Simulation summary

hexagonal lanthanum tribromide
functional: r2SCAN+rVV10
hole effective mass m_h* in the (001) plane: 3.0 m₀
m_h* (∥ c): 1.3 m₀

ZnP (P-1)
functional: r2SCAN
minimum P–P interatomic distance: 2.25 angstrom
shortest Zn–P bond length: 2.35 angstrom

Ba2SrAl2As4 (C2/m), hole carriers
functional: r2SCAN + SOC
remark: The undoped crystal's own electrons and holes change the coefficient by 10 μV/K or more up to 10¹⁸ per cm³ at 600 K and up to 10¹⁹ at 900 K, and the second set's often at heavier doping and lower temperature too. Those values, of which some even have their sign reversed, hang on the gap, and on giving electrons and holes the same relaxation time. r2SCAN usually makes a gap too narrow. HSE06 gives these bands a gap of 0.76 eV
(PF/τ)_max (300 K): 9.9 ×10¹⁰ W/(m K² s)
(PF/τ)_max (600 K): 23 ×10¹⁰ W/(m K² s)
(PF/τ)_max (900 K): 34 ×10¹⁰ W/(m K² s)

BaSrAg2As2 (P-3m1)
functional: r2SCAN + SOC
remark: The undoped crystal's own electrons and holes change the coefficient by 10 μV/K or more up to 10¹⁸ per cm³ at 600 K and up to 10¹⁹ at 900 K, and the second set's often at heavier doping and lower temperature too. Those values hang on the gap, and on giving electrons and holes the same relaxation time. r2SCAN usually makes a gap too narrow. HSE06 gives these bands a gap of 0.52 eV
a-axis Seebeck coefficient α_a (undoped, T = 300 K): -186 uV/K
a-axis Seebeck coefficient α_a (undoped, T = 600 K): 51 uV/K
a-axis Seebeck coefficient α_a (undoped, T = 900 K): 71 uV/K
Seebeck tensor component S_cc at room temperature without doping: -130 uV/K
Seebeck tensor component S_cc at 600 K without doping: 219 uV/K
Seebeck tensor component S_cc at 900 K without doping: 185 uV/K

In3Se2S2 (C2/m)
functional: r2SCAN+rVV10
In 5s partial density of states at the Fermi level per eV per In atom: 0.18
In 5p partial density of states at the Fermi level per eV per In atom: 0.051
Se 4p partial density of states at the Fermi level per eV per Se atom: 0.099
S 3p partial density of states at the Fermi level per eV per S atom: 0.098

TiMnH4 (P4/mmm)
functional: r2SCAN
net spin moment: 0.00 μB per atom

BaPdAs (P63/mmc)
functional: r2SCAN+rVV10
optical absorption per unit volume of a small spherical particle in water between 400 and 700 nm: 31 μm²/μm³
optical absorption per unit volume of a small spherical particle in water between 700 and 1350 nm: 7.4 μm²/μm³

La2Al3 (Cmce)
functional: r2SCAN
cell volume per atom: 25.7 Å3/atom

Cu2Au4Ga (I4/mmm)
functional: r2SCAN
G: 25.1 GPa
Young's modulus: 70.8 GPa
Poisson's ratio ν: 0.41
density: 14.2 g/cm³
bulk modulus (K): 133 GPa
universal anisotropy index (5G_V/G_R + K_V/K_R − 6): 6.6

Rb3AcSc2Te6 (C2/m)
functional: r2SCAN+rVV10
cell volume per atom: 36.8 Å3/atom

ordered MgTe0.5Se0.5 (Cm), point defect Te_i
functional: HSE06
(0/2+) defect level above the top of the valence band: 0.79 eV
(0/2+) defect level below the bottom of the conduction band: 2.23 eV

diamond cubic elemental silicon, point defect Au_Si
functional: r2SCAN with HSE06 band edges
zero-phonon line for electron capture in charge state +1: 0.70 eV
d_FC (electron capture, initial charge state +1): 0.13 eV
mean phonon energy E_ph for capture of an electron by the +1 charge state: 36 meV
lower limit of the Huang-Rhys parameter for electron capture at q = +1: 3.7
classical activation energy for non-radiative electron capture by a centre of charge +1: 0.60 eV
peak photon energy emitted if electron capture by the +1 charge state is radiative: 0.56 eV

TiRu2RhAl2 (Cmmm), -1.2% uniaxial strain along [010]
functional: r2SCAN
cell volume per atom: 13.6 Å3/atom

Co3Ag3Cu (R3m), (11-20) surface, 4.0 Å film
functional: EAM (force field)
surface energy: 1.47 J m⁻²

Ga5NAs4 (Imm2)
functional: PET-OMAD-S (machine-learned potential)
remark: without LO-TO splitting
ω_max(Γ): 548 1/cm

CdMnCrS4 (Imma)
functional: r2SCAN
S 3p orbital occupancy per atom: 4.9
band center ε_3p − E_F of occupied S states: -3.41 eV